According to DFT-PBEsol, B2 MgSc has a conventional cell volume (2 atoms) of 45.22 Å³.
According to RPBE, silver tin selenide (Ag8SnSe6) [Pmn21, No. 31] (remark: it relaxed far from the starting structure) has a conventional cell volume of 776.1 Å³, a number of atoms in the cell of 30 and a volume per atom of 25.87 Å³.
At the DFT-r2SCAN level, WPSe5 [C2/c] shows a conventional cell volume (Z = 4) of 709.8 Å³.
According to PET-OMat-S (machine-learned potential), TiGeO4 [P-4m2] has a conventional cell volume of 62.09 Å³ and a number of formula units Z of 1.
According to DFT-PBEsol, SrCr2C2 [I4/mmm] has a conventional cell volume (10 atoms) of 137.7 Å³.
According to DFT-r2SCAN, Ni2InSbO6 [R3] has a conventional cell volume (hexagonal axes) of 330.9 Å³ and a number of atoms in the cell of 30.
At the HSEsol level, cesium calcium selenide (Cs2CaSe2) [Ibam, No. 72] shows a conventional cell volume (Z = 4) of 813.8 Å³ and a volume per atom of 40.69 Å³.
According to DFT-r2SCAN, bismuth selenide (Bi2Se) [P-3m1, No. 164] has a conventional cell volume (Z = 4) of 378.9 Å³.
According to r²SCAN+rVV10, titanium tin platinum selenide (TiSnPtSe6) [P312, No. 149] has a conventional cell volume (Z = 1) of 218.0 Å³ and a volume per atom of 24.23 Å³.
At the DFT-PBEsol level, Nb2SeS [Cm, No. 8] shows a conventional cell volume of 520.9 Å³ and a number of formula units Z of 8.
At the DFT-r2SCAN level, Al8AsPS4 [Amm2, No. 38] shows a conventional cell volume (Z = 2) of 573.2 Å³.
At the DFT-HSE06 level, intermetallic FePtPdCu [F222, No. 22] shows a conventional cell volume (16 atoms) of 220.3 Å³.
At the SG4 level, In3BPSb3 [R3m, No. 160] shows a conventional cell volume (hexagonal axes) of 664.9 Å³ and a number of atoms in the cell of 24.
At the r²SCAN+rVV10 level, intermetallic Ba11Bi10 [Immm, No. 71] shows a conventional cell volume of 3457 Å³, a number of formula units Z of 4 and a volume per atom of 41.16 Å³.
At the PET-OMat-S (machine-learned potential) level, B19 WIr [Pmma] shows a conventional cell volume (4 atoms) of 60.76 Å³ and a volume per atom of 15.19 Å³.
According to r²SCAN+rVV10, rubidium uranium titanium sulfide (Rb3U3TiS8) [R-3m, No. 166] has a conventional cell volume (hexagonal axes, Z = 3) of 1273 Å³ and a volume per atom of 28.29 Å³.
According to revTPSS, In3Al2BN6 [Cm, No. 8] has a conventional cell volume of 293.2 Å³ and a number of formula units Z of 2.
According to DFT-r2SCAN, intermetallic Ca8Sn2Bi [C2/m, No. 12] has a conventional cell volume (Z = 2) of 766.3 Å³ and a volume per atom of 34.83 Å³.
According to r²SCAN+rVV10, Hf(HPO3)2 [P-3m1, No. 164] has a conventional cell volume (11 atoms) of 134.3 Å³ and a volume per atom of 12.21 Å³.
At the HSEsol level, delta-NbNi3 shows a conventional cell volume (Z = 2) of 92.96 Å³.
At the DFT-r2SCAN level, TiCrB3 [Cmcm] shows a conventional cell volume (20 atoms) of 170.8 Å³ and a volume per atom of 8.540 Å³.
According to DFT-HSE06, L12 CrNi3 [Pm-3m, No. 221] (remark: doubtful) has a conventional cell volume of 46.01 Å³ and a number of atoms in the cell of 4.
At the DFT-PBEsol level, ordered NpAs0.25P0.75 [Im-3m, No. 229] shows a conventional cell volume (16 atoms) of 301.9 Å³.
According to r²SCAN+D4, tantalum molybdenum telluride (TaMoTe4) [Pmn21, No. 31] has a conventional cell volume (Z = 2) of 315.0 Å³.